Sn3S2Te [Immm] | r2SCAN-L | formation energy: -0.33 eV/atom
Na3MgMn2O6 [P1] | r2SCAN+U | Neel temperature: 39 K | mean field temperature: 101 K | Curie Weiss temperature: 51 K
Ca4PtO6 [#167] | r2SCAN | mean on site force constant (Ca): 131 N/m | mean on site force constant (Pt): 705 N/m | mean on site force constant (O): 172 N/m
Ca2GaSi3 [#69] | r2SCAN | field gradient Vzz (Ga): -0.41 ×10²¹ V/m² | field gradient's asymmetry (Ga): 0.33 | quadrupole coupling size (Ga): 1.71 MHz | highest NQR line (Ga): 0.869 MHz
Sc2TeSe2 [#71] | HSE06+D3 | volume: 25.2 Å³/atom
TlAcFe2O6 [#44] | r2SCAN+U | nearest neighbours (Fe–O): 1.96 Å | nearest neighbours (Tl–O): 2.19 Å | nearest neighbours (Ac–O): 2.41 Å
Fe1.5Cr0.5O3 [R-3c], random alloy | r2SCAN+U | volume: 10.0 Å³/atom
Ga2Al3As5 [#8] | GFN1-xTB (tight binding) | bulk modulus: 62 GPa
MgSe(100) covered by Fe3O4(100) | r2SCAN+rVV10 (remark: this method failed a lab check: work of separation) | work of separation: 0.61 J/m²
Zr2Cu [C2/m] | r2SCAN | interband ε2 (3 eV): 13 | interband ε2 (5 eV): 8.0
Li2MgAl [F-43m] | r2SCAN | phonon-limited resistivity at 300 K along the best direction in r2SCAN: 7.77 μΩ cm | ratio of the highest to the lowest resistivity by direction in r2SCAN: 1.00 | phonon-limited resistivity at 77 K by Ziman's formula in r2SCAN: 0.86 μΩ cm | rise of the phonon-limited resistivity with temperature at 300 K in r2SCAN: 0.394 % per K | Drude lifetime of the electrons at 300 K in r2SCAN: 15.8 fs | plasma energy in r2SCAN: 6.31 eV
Ba4Bi2S [#139] | r2SCAN+rVV10 | bulk over shear modulus: 2.04 | longitudinal sound speed: 3.04 km/s | transverse sound speed: 1.66 km/s | mean sound speed: 1.85 km/s | Debye temperature: 156 K | minimum lattice thermal conductivity: 0.28 W/(m K)
ZnBe3O4 [I-42m], holes | r2SCAN+SOC | Seebeck coefficient at 900 K (doping 1e+18 per cm³): 871 μV/K | Seebeck coefficient at 900 K (doping 1e+19 per cm³): 672 μV/K | Seebeck coefficient at 900 K (doping 1e+20 per cm³): 475 μV/K | Seebeck coefficient at 900 K (doping 1e+21 per cm³): 283 μV/K
BaSr3Cu [#221] | r2SCAN | wavelength (dip in reflectance): 470 nm | reflectance (dip in reflectance): 42 %
La2IrPd(110) slab [#225], 10.1 Å thick layer | PBEsol+DMFT | calculated band gap: 0.00 eV
AgCuAl2O4 [#187] | r2SCAN | electrons per atom (filled shells, O 2p): 5.2 | band centre from the valence band top (filled shells, O 2p): -4.98 eV